r2SCAN+D4 predicts that monoclinic As1 Sb2 Se2 (space group C2/m, monoclinic) has a sliding energy barrier of 5.08 meV/Å².